Calculated properties

FeRuO4 [P21/c], (11-1) surface, ending in O over FeRuO2, from the bulk band edges by HSE06 -> VBM depth below vacuum 7.7 eV
CsOH·3H2O(0 0 1) surface [P2_1/c], top layer H, then H, from the bulk band edges by HSE06 -> VBM depth below vacuum 6.4 eV
GaF3 [R-3c], (10-14) surface, ending in F over GaF, from the bulk band edges by HSE06 -> VBM depth below vacuum 13.7 eV
Sr3Ga3SbSi2O14 [P321], (10-10) surface, ending in O over Sr, from the bulk band edges by HSE06 -> VBM depth below vacuum 8.3 eV
K4NaAt5 [R-3m], (11-20) surface, 5.0 Å film by r2SCAN -> VBM depth below vacuum 5.6 eV
rubidium hydroxide(1 3 0) surface [Cmc2_1], top layer RbH, then O, from the bulk band edges by HSE06 -> VBM depth below vacuum 4.3 eV
Al3NO3(01-12) surface [R-3m] by r2SCAN -> VBM depth below vacuum 5.5 eV
O7TaY3(0 0 1) surface [Cmcm], top layer Y2O3, then 2 O, from the bulk band edges by HSE06 -> VBM depth below vacuum 5.3 eV
Y2PtAs2, (11-20) film, about 8 Å thick (on the ordered crystal's own axes), with Pd for the outermost Pt by HSE06 -> VBM depth below vacuum 3.9 eV
rhombohedral gadolinium oxyfluoride(10-11) surface, top layer F, then Gd, from the bulk band edges by HSE06 -> VBM depth below vacuum 8.1 eV
Mo2O8PrTl(1 0 0) surface [P4/nnc], top layer 2 O, then 2 O and TlPrMo2, from the bulk band edges by r2SCAN (remark: 4f levels left out) -> VBM depth below vacuum 7.5 eV
BaNiO5Y2(1 0 0) surface [Immm], film 7.5 angstroms in thickness by HSE06 (remark: not the ground state; doubtful: two programs disagree under PBEsol) -> VBM depth below vacuum 4.7 eV